First-principles data

| Compound | Symmetry | Functional | Remark | Result |
|---|---|---|---|---|
| MgFeRh2 | No. 225 | r2SCAN meta-GGA | - | volume of the conventional unit cell (16 atoms) 221.8 Å³ |
| CrMn3O6 | No. 146 | DFT (PBE) | - | cell volume (hexagonal axes) 301.1 Å³; number of atoms in the cell 30 |
| ZnSiN2 | P21/c | DFT-LDA | - | volume of the unit cell (Z = 4) 169.1 Å³; volume per atom 10.57 Å³ |
| Ba2CdGa2O6 | C2/m | MACE-MPA-0 (machine-learned potential) | - | cell volume V 372.2 Å³; number of formula units Z 2 |
| MgPt3 | Pm-3m | DFT (PBEsol) | - | volume of the conventional unit cell 59.76 Å³; number of atoms in the cell 4; volume per atom 14.94 Å³ |
| Al2TaNbO8 | No. 119 | DFT-LDA | - | unit cell volume (24 atoms) 249.6 Å³; volume per atom 10.40 Å³ |
| Cr2N | P-31m | BEEF-vdW | - | unit cell volume 90.27 Å³; number of formula units Z 3 |
| TiMo2S3Se3 | P3m1 | GFN1-xTB (tight binding) | doubtful: it relaxed to a cell whose proportions differ from the given one's by over 8% | cell volume V (9 atoms) 168.0 Å³ |
| InB5As6 | No. 38 | DFT-LDA | - | unit cell volume 457.2 Å³; number of atoms in the cell 24; volume per atom 19.05 Å³ |
| K2ClI | R-3m | MACE-MPA-0 (machine-learned potential) | - | volume of the conventional unit cell (hexagonal axes) 466.1 Å³; number of formula units Z 3 |
| CuAlSe2 | No. 166 | PBE+D3(BJ) | - | cell volume (hexagonal axes) 259.0 Å³; number of atoms in the cell 12 |
| 4H-SiC | P63mc | DFT (PBEsol) | - | unit cell volume 83.11 Å³; number of atoms in the cell 8 |
| Al3PSb2 | No. 119 | DFT-LDA | - | volume of the unit cell 307.5 Å³; number of atoms in the cell 12; volume per atom 25.62 Å³ |
| cubic HfO2 | No. 225 | DFT (PBE) | - | volume of the conventional unit cell (12 atoms) 132.5 Å³ |
| Mg3ZnSn2O8 | R-3m | PBEsol+D3(BJ) | - | cell volume V (hexagonal axes) 468.7 Å³; number of atoms in the cell 42; volume per atom 11.16 Å³ |
| CuInF4 | No. 12 | PET-MAD-S 1.6 (machine-learned potential) | - | unit cell volume 169.7 Å³; number of formula units Z 2 |
| Zr4Se3S | I4mm | HSE06 hybrid DFT | - | unit cell volume 315.8 Å³; number of formula units Z 2 |
| Ca4N4SeS | No. 5 | r²SCAN+SOC | - | unit cell volume (20 atoms) 361.0 Å³; volume per atom 18.05 Å³ |
| TiGe | P213 | HSE06 hybrid DFT | - | unit cell volume 128.8 Å³; number of formula units Z 4 |
| NbCo | Pmma | SevenNet-l3i5 (machine-learned potential) | - | unit cell volume 57.28 Å³; number of formula units Z 2; volume per atom 14.32 Å³ |
| PaPt3 | No. 194 | DFT (PBEsol) | - | unit cell volume 140.7 Å³; number of formula units Z 2; volume per atom 17.58 Å³ |
| AuNi2Zn | No. 119 | HSEsol | - | unit-cell volume (Z = 2) 99.97 Å³ |
| ordered Mg0.2Zn0.8S | No. 82 | DFT (PBEsol) | - | cell volume 397.0 Å³; number of atoms in the cell 20; volume per atom 19.85 Å³ |
| CsCl-type PdIn | - | r2SCAN meta-GGA | - | unit cell volume (2 atoms) 34.87 Å³; volume per atom 17.44 Å³ |
| NbP | No. 109 | r2SCAN meta-GGA | - | cell volume (Z = 4) 128.9 Å³ |
| MgCo2B2 | No. 70 | r2SCAN meta-GGA | - | unit-cell volume 429.6 Å³; number of atoms in the cell 40 |
| PtCoGa | No. 12 | DFT (PBEsol) | - | unit-cell volume (Z = 4) 157.0 Å³ |
| AgCuAl | No. 156 | MACE-MPA-0 (machine-learned potential) | - | unit cell volume (Z = 1) 45.65 Å³; volume per atom 15.22 Å³ |
| Lu2RuZn | No. 123 | r2SCAN meta-GGA | - | volume of the conventional unit cell (4 atoms) 77.00 Å³ |
| La3AlC3 | No. 62 | r2SCAN meta-GGA | - | volume of the unit cell (28 atoms) 520.2 Å³ |
| YFe4Ga | No. 216 | r2SCAN meta-GGA | - | unit cell volume 361.2 Å³; number of atoms in the cell 24; volume per atom 15.05 Å³ |
| Cs3Cu2(ClO4)Cl6 | Cm | r2SCAN meta-GGA | - | conventional cell volume 841.0 Å³; number of formula units Z 2 |